First-principles data

Cs<sub>3</sub>Pr<sub>2</sub>PmS<sub>6</sub> (space group C2/m, no. 12), F dopant on a S site, atomic position 4i: 0.23, 0, 0.69 by r²SCAN+rVV10 with HSE06 band edges (remark: 4f levels left out) -> trap level E<sub>t</sub> − E<sub>v</sub> (+/0) 2.96 eV, donor ionization energy (+/0) 0.04 eV
a-O-In-Ga-Zn (14.3 at.% In, 14.3 at.% Ga and 14.3 at.% Zn, balance O), N dopant on an O site, mean of the individual site values by HSE06 hybrid DFT (remark: this method failed its lab check; a learned potential made the glass) -> trap level E<sub>t</sub> − E<sub>v</sub> (+/0) 1.81 eV, donor ionization energy (+/0) 0.88 eV, acceptor ionization energy (0/−) 1.69 eV, trap depth E<sub>c</sub> − E<sub>t</sub> (0/−) 1.00 eV, trap level E<sub>t</sub> − E<sub>v</sub> (+/−) 1.75 eV, trap depth E<sub>c</sub> − E<sub>t</sub> (+/−) 0.94 eV
Ag<sub>2</sub>HgSiS<sub>4</sub> (space group I-42m, no. 121), S antisite on the Hg site by HSE06 hybrid DFT -> trap level E<sub>t</sub> − E<sub>v</sub> (0/2−) 1.28 eV, trap depth E<sub>c</sub> − E<sub>t</sub> (0/2−) 0.25 eV
T-YTaO<sub>4</sub>, Ta self-interstitial by DD-RSH-CAM (remark: further charges may be stable) -> trap level E<sub>t</sub> − E<sub>v</sub> (+/0) 5.65 eV, donor ionization energy (+/0) 1.71 eV, acceptor ionization energy (0/−) 5.77 eV, trap depth E<sub>c</sub> − E<sub>t</sub> (0/−) 1.59 eV
Ag<sub>2</sub>InAlO<sub>4</sub> (space group P-3m1, no. 164), F dopant on an O site, Wyckoff position 2d (1/3, 2/3, 0.09) by r²SCAN with HSE06 band edges -> trap level E<sub>t</sub> − E<sub>v</sub> (+/0) 1.99 eV, donor ionization energy (+/0) 0.06 eV
CdZnO2 (space group Pna21), In on Cd's site by DD-RSH-CAM -> trap level E<sub>t</sub> − E<sub>v</sub> (+/0) 2.44 eV, donor ionization energy (+/0) 0.02 eV
La<sub>2</sub>OSeF<sub>2</sub> (space group R-3m, no. 166), O-site vacancy by HSE06 hybrid DFT (remark: further charges may be stable) -> trap level E<sub>t</sub> − E<sub>v</sub> (2+/+) 2.10 eV, trap depth E<sub>c</sub> − E<sub>t</sub> (2+/+) 1.67 eV, trap level E<sub>t</sub> − E<sub>v</sub> (+/0) 3.13 eV, donor ionization energy (+/0) 0.63 eV, acceptor ionization energy (0/−) 3.13 eV, trap depth E<sub>c</sub> − E<sub>t</sub> (0/−) 0.63 eV
ordered Ge<sub>0.3125</sub>Si<sub>0.6875</sub> (space group P1, no. 1), B dopant on a Ge site, Wyck. 1a, frac. coords. 0 0 0 by HSE06 hybrid DFT -> acceptor ionization energy (0/−) 0.03 eV, trap depth E<sub>c</sub> − E<sub>t</sub> (0/−) 1.05 eV
Mg<sub>6</sub>ZrO<sub>8</sub> (space group Fm-3m, no. 225), N dopant on an O site, Wyckoff 8c, x = 0.25, y = 0.25, z = 0.25 by r²SCAN with HSE06 band edges (remark: The perfect crystal gains by a distortion that a defect or a carrier set off in another calculation, so it is probably unstable at 0 K, and these numbers are for the undistorted form) -> trap level E<sub>t</sub> − E<sub>v</sub> (+/0) 1.04 eV, donor ionization energy (+/0) 5.18 eV, acceptor ionization energy (0/−) 2.22 eV, trap depth E<sub>c</sub> − E<sub>t</sub> (0/−) 3.99 eV
BaSrZn<sub>2</sub>O<sub>2</sub>Se<sub>2</sub> (space group P3m1, no. 156), H interstitial by r²SCAN with HSE06 band edges -> trap level E<sub>t</sub> − E<sub>v</sub> (+/−) 2.46 eV, trap depth E<sub>c</sub> − E<sub>t</sub> (+/−) 0.68 eV
Sr<sub>2</sub>GeO<sub>4</sub> (space group Pna2<sub>1</sub>, no. 33), H interstitial by DD-RSH-CAM -> trap level E<sub>t</sub> − E<sub>v</sub> (+/−) 5.47 eV, trap depth E<sub>c</sub> − E<sub>t</sub> (+/−) 1.92 eV
AgInSeS (space group Cc, no. 9), S-site vacancy by r²SCAN+rVV10 with HSE06 band edges -> trap level E<sub>t</sub> − E<sub>v</sub> (2+/0) 0.18 eV, trap depth E<sub>c</sub> − E<sub>t</sub> (2+/0) 1.04 eV
K<sub>4</sub>GeSe<sub>4</sub> (space group P-43n, no. 218), Cr dopant on a Ge site, Wyck. 2a, frac. coords. 0 0 0 by HSE06 hybrid DFT -> trap level E<sub>t</sub> − E<sub>v</sub> (+/0) 0.14 eV, donor ionization energy (+/0) 3.09 eV, acceptor ionization energy (0/−) 2.21 eV, trap depth E<sub>c</sub> − E<sub>t</sub> (0/−) 1.02 eV
Tm3B5O12 (space group Pmna), Si on B's site, site 4h at 0 0.46 0.85 by DD-RSH-CAM (remark: 4f levels left out) -> trap level E<sub>t</sub> − E<sub>v</sub> (+/−) 7.69 eV, trap depth E<sub>c</sub> − E<sub>t</sub> (+/−) 1.25 eV
HfO<sub>2</sub> (space group Pca2<sub>1</sub>, no. 29), Si–La complex (Si<sub>Hf</sub>–La<sub>Hf</sub>) by PBE0 (remark: the host may rearrange around La_Hf–Si_Hf(+1); the host may rearrange around La_Hf–Si_Hf(+2)) -> trap level E<sub>t</sub> − E<sub>v</sub> (2+/+) 0.78 eV
Al<sub>17</sub>O<sub>21</sub>N<sub>3</sub> (space group P1, no. 1), S dopant on a N site, Wyck. 1a, frac. coords. 0.48 0.24 0.51 by HSE06 hybrid DFT (remark: further charges may be stable) -> trap level E<sub>t</sub> − E<sub>v</sub> (+/0) 4.65 eV, donor ionization energy (+/0) 1.21 eV, acceptor ionization energy (0/−) 5.12 eV, trap depth E<sub>c</sub> − E<sub>t</sub> (0/−) 0.75 eV
Ca2Ta2O7 (space group C2/m), W on Ta's site by HSE06 hybrid DFT -> trap level E<sub>t</sub> − E<sub>v</sub> (+/0) 4.09 eV, donor ionization energy (+/0) 2.16 eV, acceptor ionization energy (0/−) 5.33 eV, trap depth E<sub>c</sub> − E<sub>t</sub> (0/−) 0.92 eV, trap level E<sub>t</sub> − E<sub>v</sub> (−/2−) 5.76 eV, trap depth E<sub>c</sub> − E<sub>t</sub> (−/2−) 0.49 eV
La<sub>3</sub>YO<sub>6</sub> (space group R-3, no. 148), O self-interstitial by HSE06 hybrid DFT (remark: further charges may be stable) -> trap level E<sub>t</sub> − E<sub>v</sub> (0/2−) 2.12 eV, trap depth E<sub>c</sub> − E<sub>t</sub> (0/2−) 3.27 eV
Mg<sub>2</sub>SnSiP<sub>4</sub> (space group I-4, no. 82), As dopant on a Si site by HSE06 hybrid DFT -> trap level E<sub>t</sub> − E<sub>v</sub> (+/0) 1.70 eV, donor ionization energy (+/0) 0.64 eV, acceptor ionization energy (0/−) 2.08 eV, trap depth E<sub>c</sub> − E<sub>t</sub> (0/−) 0.26 eV
anatase (TiO<sub>2</sub>), Nb–Al complex (Nb<sub>Ti</sub>–Al<sub>Ti</sub>) by r2SCAN meta-GGA -> trap level E<sub>t</sub> − E<sub>v</sub> (+/0) 0.06 eV
Zn<sub>2</sub>Ge<sub>2</sub>AsP<sub>3</sub> (space group C2, no. 5), Ge-site vacancy by r²SCAN with HSE06 band edges -> trap level E<sub>t</sub> − E<sub>v</sub> (0/2−) 1.49 eV, trap depth E<sub>c</sub> − E<sub>t</sub> (0/2−) 0.31 eV, trap level E<sub>t</sub> − E<sub>v</sub> (2−/4−) 1.63 eV, trap depth E<sub>c</sub> − E<sub>t</sub> (2−/4−) 0.16 eV
alpha-Al<sub>2</sub>O<sub>3</sub> (space group R-3c, no. 167), Ni interstitial by r²SCAN with HSE06 band edges -> trap level E<sub>t</sub> − E<sub>v</sub> (+/0) 5.82 eV, donor ionization energy (+/0) 2.27 eV, trap level E<sub>t</sub> − E<sub>v</sub> (0/2−) 7.44 eV, trap depth E<sub>c</sub> − E<sub>t</sub> (0/2−) 0.65 eV
MgTa<sub>2</sub>O<sub>6</sub> (space group P4<sub>2</sub>/mnm, no. 136), Ta-site vacancy by r²SCAN with HSE06 band edges -> trap level E<sub>t</sub> − E<sub>v</sub> (0/4−) 1.52 eV, trap depth E<sub>c</sub> − E<sub>t</sub> (0/4−) 2.88 eV, trap level E<sub>t</sub> − E<sub>v</sub> (4−/5−) 1.57 eV, trap depth E<sub>c</sub> − E<sub>t</sub> (4−/5−) 2.83 eV
ordered Sc<sub>2</sub>Se<sub>0.5</sub>S<sub>2.5</sub> (space group C2/m, no. 12), N dopant on a S site, atomic position 4i: 0.34, 0, 0.67 by HSE06 hybrid DFT -> trap level E<sub>t</sub> − E<sub>v</sub> (+/−) 0.72 eV, trap depth E<sub>c</sub> − E<sub>t</sub> (+/−) 0.27 eV